Simulation summary

formula & symmetry & functional & result \\
\hline
RuNiPtAl & F-43m & SOGGA & cell volume V (Z = 4) 211.4 Å³ \\
cubic PtAlGe & F-43m & DFT-PBEsol & cell volume V 207.5 Å³; number of atoms in the cell 12 \\
monoclinic SnPt2S3Se3 & Cm & MACE-MPA-0+D3(BJ) (machine-learned potential) & cell volume V 385.3 Å³; number of formula units Z 2; volume per atom 21.41 Å³ \\
orthorhombic FeTe (ferrous telluride) & Cmcm & DFT-PBEsol & cell volume V 133.7 Å³; number of formula units Z 4 \\
tetragonal Bi2O2Te (bismuth oxytelluride) & I4/mmm & DFT (LDA) & cell volume V (10 atoms) 194.9 Å³ \\
osarsite (OsAsS) & - & rev-vdW-DF2 & cell volume V 200.1 Å³; number of atoms in the cell 12 \\
monoclinic CaTiF5 & C2/c & DFT-r2SCAN & cell volume V (Z = 4) 416.9 Å³ \\
monoclinic MgYRh2Si2 & C2/m & DFT-PBEsol & cell volume V (12 atoms) 197.3 Å³; volume per atom 16.44 Å³ \\
monoclinic Bi14Mo5O36 & C2 & r²SCAN+rVV10 & cell volume V 1637 Å³; number of formula units Z 2 \\
LiSi3N4 & Cm & DFT-r2SCAN & cell volume V 361.6 Å³; number of atoms in the cell 32 \\
trigonal ScZr8Co9Ni3Sn9 & P31m & DFT-r2SCAN & cell volume V (Z = 1) 527.4 Å³; volume per atom 17.58 Å³ \\
pyrite-type nickel disulphide & - & OFR2 & cell volume V (Z = 4) 176.5 Å³ \\